DFT results

| crystal | space group | theory | remark | me* [mₑ] |
|---|---|---|---|---|
| VHf2Ba3O9 | No. 12 | r2SCAN+U | - | 2.50 |
| ZnCd2AgF8 | No. 2 | r2SCAN | - | 31.00 |
| SrBa3S4 | P4/mmm | PBEsol | doubtful | 0.43 |
| SnNaAs | No. 160 | LDA | doubtful: the gap is so narrow that the bands may be inverted | 0.26 |